Calculated properties

We ran r2SCAN + spin-orbit coupling on electrons in tetragonal BiOI (P4/nmm) and found that its Seebeck coefficient at 900 K and a carrier concentration of 1e+18 cm⁻³ is -556 μV K⁻¹, its Seebeck coefficient at 900 K and a carrier concentration of 1e+19 cm⁻³ is -358 μV K⁻¹, its Seebeck coefficient at 900 K and a carrier concentration of 1e+20 cm⁻³ is -167 μV K⁻¹ and its Seebeck coefficient at 900 K and a carrier concentration of 1e+21 cm⁻³ is -79 μV K⁻¹.
When p-type conduction in La3AgSiS7 (No. 173) is calculated with r2SCAN + spin-orbit coupling, the Seebeck coefficient at 900 K and a carrier concentration of 1e+18 cm⁻³ is 759 μV K⁻¹, the Seebeck coefficient at 900 K and a carrier concentration of 1e+19 cm⁻³ is 561 μV K⁻¹, the Seebeck coefficient at 900 K and a carrier concentration of 1e+20 cm⁻³ is 363 μV K⁻¹ and the Seebeck coefficient at 900 K and a carrier concentration of 1e+21 cm⁻³ is 171 μV K⁻¹.
When p-type conduction in erbium disilicate (No. 12) is calculated with r2SCAN + spin-orbit coupling, the Seebeck coefficient at 900 K and a carrier concentration of 1e+18 cm⁻³ is 847 μV K⁻¹, the Seebeck coefficient at 900 K and a carrier concentration of 1e+19 cm⁻³ is 649 μV K⁻¹, the Seebeck coefficient at 900 K and a carrier concentration of 1e+20 cm⁻³ is 451 μV K⁻¹ and the Seebeck coefficient at 900 K and a carrier concentration of 1e+21 cm⁻³ is 256 μV K⁻¹.
We ran r2SCAN + spin-orbit coupling on n-type carriers in Ba2UO2(PO4)2 (No. 2) (remark: The electrons are so heavy that they may hop rather than move in bands, which the calculation assumes) and found that its Seebeck coefficient at 900 K and a carrier concentration of 1e+18 cm⁻³ is -797 μV K⁻¹, its Seebeck coefficient at 900 K and a carrier concentration of 1e+19 cm⁻³ is -599 μV K⁻¹, its Seebeck coefficient at 900 K and a carrier concentration of 1e+20 cm⁻³ is -400 μV K⁻¹ and its Seebeck coefficient at 900 K and a carrier concentration of 1e+21 cm⁻³ is -196 μV K⁻¹.
We ran r2SCAN + spin-orbit coupling on n-type carriers in YAg(CO3)2 (No. 15) and found that its Seebeck coefficient at 900 K and a carrier concentration of 1e+18 cm⁻³ is -615 μV K⁻¹, its Seebeck coefficient at 900 K and a carrier concentration of 1e+19 cm⁻³ is -418 μV K⁻¹, its Seebeck coefficient at 900 K and a carrier concentration of 1e+20 cm⁻³ is -226 μV K⁻¹ and its Seebeck coefficient at 900 K and a carrier concentration of 1e+21 cm⁻³ is -74 μV K⁻¹.
We ran r2SCAN + spin-orbit coupling on n-type carriers in RbZnBP2O8 (No. 2) and found that its Seebeck coefficient at 900 K and a carrier concentration of 1e+18 cm⁻³ is -563 μV K⁻¹, its Seebeck coefficient at 900 K and a carrier concentration of 1e+19 cm⁻³ is -366 μV K⁻¹ and its Seebeck coefficient at 900 K and a carrier concentration of 1e+20 cm⁻³ is -180 μV K⁻¹.
We ran HSE06 + spin-orbit coupling on p-type conduction in YScGe2O7 (No. 5) and found that its Seebeck coefficient at 900 K and a carrier concentration of 1e+18 cm⁻³ is 806 μV K⁻¹, its Seebeck coefficient at 900 K and a carrier concentration of 1e+19 cm⁻³ is 608 μV K⁻¹, its Seebeck coefficient at 900 K and a carrier concentration of 1e+20 cm⁻³ is 410 μV K⁻¹ and its Seebeck coefficient at 900 K and a carrier concentration of 1e+21 cm⁻³ is 218 μV K⁻¹.
We ran HSE06 + spin-orbit coupling on holes in Mg4Se3S (R3m) and found that its Seebeck coefficient at 900 K and a carrier concentration of 1e+18 cm⁻³ is 722 μV K⁻¹, its Seebeck coefficient at 900 K and a carrier concentration of 1e+19 cm⁻³ is 524 μV K⁻¹, its Seebeck coefficient at 900 K and a carrier concentration of 1e+20 cm⁻³ is 333 μV K⁻¹ and its Seebeck coefficient at 900 K and a carrier concentration of 1e+21 cm⁻³ is 175 μV K⁻¹.